Simulation summary

r2SCAN run on Sr2Nb2O7 (strontium pyroniobate) (No. 227) finished: magnetic moment = 0.00 μB per formula unit